- (01$\bar{1}$2)-oriented rhombohedral Sn$_2$K$_2$O$_3$ surface, a half-occupied layer of K$_2$O termination above Sn$_2$O$_2$: DFT (r2SCAN) energy of the lowest unoccupied surface state below the CBM 0.87 eV, scalar surface stress ½ Tr f (positive if tensile) 0.3 N/m